K2ZnTiSe4 in I-42m
functional: DFT (PBEsol)
total spin moment per formula unit: 0.00 μB

Bi2NiEr2 in P-4m2
functional: DFT-LDA
remark: 4f moments left out
total spin moment per formula unit: 0.00 μB

CaTaN2 in R-3m
functional: DFT (PBEsol)
total spin moment per formula unit: 0.00 μB

Al9ZnMnMo in P-6m2
functional: revPBE
remark: another spin order may be lower
total spin moment per formula unit: 1.31 μB

TiHf2As3 in P-3m1
functional: r2SCAN meta-GGA
total spin moment per formula unit: 0.00 μB

L21 InCo2Fe
functional: r2SCAN meta-GGA
total spin moment per formula unit: 5.51 μB

SmF3 in Pnma
functional: r2SCAN meta-GGA
remark: 4f moments left out
total spin moment per formula unit: 0.00 μB

TlPdCsSb2 in Cmcm
functional: r²SCAN+rVV10
total spin moment per formula unit: 0.00 μB

PuCsO4 in P21/c
functional: r2SCAN meta-GGA
total spin moment per formula unit: 0.00 μB

V2Al3Zn3 in C222
functional: WC
total spin moment per formula unit: 0.00 μB

Ag2InGaS4 in I-4
functional: r²SCAN+rVV10
total spin moment per formula unit: 0.00 μB

Co3ScB in Pm-3m
functional: DFT (PBEsol)
total spin moment per formula unit: 0.99 μB

V8Cr2O11 in P-1
functional: r²SCAN+U
total spin moment per formula unit: 0.00 μB

TiAg16Si7S24 in P1
functional: r²SCANh
total spin moment per formula unit: 0.00 μB

W3Ni2MgO12 in P2/c
functional: r²SCAN+U
total spin moment per formula unit: 0.00 μB

Sc2ICl2 in C2/m
functional: r²SCAN+rVV10
total spin moment per formula unit: 0.00 μB

Cr2Pb2K2O7 in P-3
functional: r2SCAN meta-GGA
total spin moment per formula unit: 0.00 μB

Nb21Sc6C26 in Fm-3m
functional: DFT-LDA
total spin moment per formula unit: 0.00 μB

ThLa2CsSb2Te2 in R-3m
functional: r²SCAN+rVV10
total spin moment per formula unit: 0.00 μB

CuTi2Si4 in Cmcm
functional: r2SCAN meta-GGA
total spin moment per formula unit: 0.00 μB

Co2ZrAs2 in I4/mmm
functional: BLYP
remark: another spin order may be lower
total spin moment per formula unit: 1.30 μB

WLi2O4 in P21/c
functional: r2SCAN meta-GGA
total spin moment per formula unit: 0.00 μB

Co4NbHf5 in P4/mmm
functional: r2SCAN meta-GGA
remark: another spin order may be lower
total spin moment per formula unit: 3.70 μB

CrTi3N4 in C2/m
functional: r2SCAN meta-GGA
remark: another spin order may be lower
total spin moment per formula unit: 1.37 μB